## Al2BaAs2O7 [Cm, #8]
r²SCAN results
cell volume: 430.6 Å³
number of formula units Z: 2